First-principles data

According to r²SCAN, Th2Ge in I4/mcm has a mass per unit volume of 10.61 g/cc, a signed distance to the hull of all other phases (positive above) of -13 meV per atom, a cohesive energy Ec of 5.88 eV per atom and a density of states at the Fermi level of 0.60 per eV per atom. According to r²SCAN, Li₂La₂Y₄Ga in I4/mmm has a mass per unit volume of 4.56 g/cc, a signed distance to the hull of all other phases (positive above) of 85 meV per atom, a cohesive energy Ec of 3.47 eV per atom and a density of states at the Fermi level of 0.77 per eV per atom. At the r²SCAN level, LiSbSe₂ in R-3m shows a mass per unit volume of 5.12 g/cc, a signed distance to the hull of all other phases (positive above) of 19 meV per atom and a cohesive energy Ec of 2.99 eV per atom. At the r²SCAN level, PrOI in P4/nmm shows a mass per unit volume of 5.79 g/cc and a signed distance to the hull of all other phases (positive above) of -154 meV per atom. At the r²SCAN level, TlOsO3 in P-31c shows a mass per unit volume of 8.51 g/cc, a signed distance to the hull of all other phases (positive above) of 23 meV per atom and a cohesive energy Ec of 4.79 eV per atom. According to r²SCAN, PmZn₃ in P6₃/mmc has a mass per unit volume of 7.27 g/cc, a signed distance to the hull of all other phases (positive above) of 51 meV per atom and a density of states at the Fermi level of 0.54 per eV per atom. At the r²SCAN level, MgBe₂₅Te₂₆ in P3 shows a mass per unit volume of 4.95 g/cc, a signed distance to the hull of all other phases (positive above) of 16 meV per atom and a cohesive energy Ec of 3.47 eV per atom. At the r²SCAN level, Sc₃TiN₄ in Cmmm shows a mass per unit volume of 4.59 g/cc, a signed distance to the hull of all other phases (positive above) of 3 meV per atom, a cohesive energy Ec of 6.61 eV per atom and a density of states at the Fermi level of 0.18 per eV per atom.